Simulation summary

Within r2SCAN meta-GGA, Y2Ag3Al5 [Ibam] is found to have an absorption cross section per unit volume of a small sphere in water from 400 to 700 nm of 16 μm²/μm³ and an absorption cross section per unit volume of a small sphere in water from 700 to 1350 nm of 7.4 μm²/μm³. Within r2SCAN meta-GGA, Y2NiPt4Ga3 [P-4m2] is found to have an orbital-resolved DOS at EF for Y 4d (eV⁻¹ per Y atom) of 0.57, an orbital-resolved DOS at EF for Ni 3d (eV⁻¹ per Ni atom) of 0.92, an orbital-resolved DOS at EF for Pt 5d (eV⁻¹ per Pt atom) of 0.22, an orbital-resolved DOS at EF for Ga 4s (eV⁻¹ per Ga atom) of 0.062 and an orbital-resolved DOS at EF for Ga 4p (eV⁻¹ per Ga atom) of 0.37. Zr2GaC [R-3m] was studied in r2SCAN meta-GGA, where its imaginary part of the dielectric constant due to interband transitions at 0.5 eV equals 14, its imaginary part of the dielectric constant due to interband transitions at 0.75 eV equals 22, its imaginary part of the dielectric constant due to interband transitions at 1 eV equals 25, its imaginary part of the dielectric constant due to interband transitions at 1.25 eV equals 23, its imaginary part of the dielectric constant due to interband transitions at 1.5 eV equals 23 and its imaginary part of the dielectric constant due to interband transitions at 2 eV equals 18. Hf3RuIn2 [P4/mmm] was studied in DFT (PBEsol), where its volume equals 19.6 Å^3/atom. LiYCr2O8 [I-4m2] was studied in r2SCAN meta-GGA, where its VB1–VB2 splitting equals 0.10 eV. γ-ZrNiH3 was studied in r2SCAN meta-GGA, where its bulk elastic modulus equals 161 GPa. Y2MnIr3 [P63/mmc] was studied in r2SCAN meta-GGA, where its net magnetization equals 0.00 μ_B/atom. LaPdGeN [P4/nmm] was studied in r2SCAN meta-GGA, where its G-modulus equals 50.6 GPa, its E equals 134 GPa, its Poisson's ratio ν equals 0.33, its crystallographic density Dx equals 7.85 g cm⁻³, its incompressibility K equals 125 GPa and its universal anisotropy index (5G_V/GR + KV/KR − 6) equals 0.69. Within r2SCAN meta-GGA, MnRuZnGa [F-43m] (moments aligned ↑↑↓↓) is found to have a DOS near EF (about ±0.4 eV) of 0.628 states/eV per atom, a largest atomic spin magnetic moment of 3.416 μ_B and a ΔE vs. the calculation with initially parallel spins of 273.6 meV per Mn atom. The Hf–Sn complex (HfGa–SnGa) in beta-gallium sesquioxide [C2/m] was studied in HSE06 hybrid DFT, where its binding energy Eb for (Hf_Ga-Sn_Ga)²⁺ from Hf_Ga¹⁺ + Sn_Ga¹⁺ (positive = bound) equals -0.43 eV. Within r2SCAN meta-GGA, In2CrTeO8 [Cmmm] is found to have a hull distance of 92 meV atom⁻¹, an atomisation energy per atom of 4.41 eV/atom, a crystallographic density Dx of 6.34 g cm⁻³ and an energy of formation including the spin-orbit interaction of -1.633 eV/atom. CsGd2Ag3Te5 [Cmcm] was studied in r2SCAN+rVV10, where its bulk/shear modulus ratio equals 1.95, its longitudinal wave velocity equals 3.05 km s⁻¹, its transverse sound velocity equals 1.68 km s⁻¹, its mean sound speed equals 1.88 km s⁻¹, its θD equals 177 K and its minimum lattice thermal conductivity κ_min equals 0.36 W/(m·K).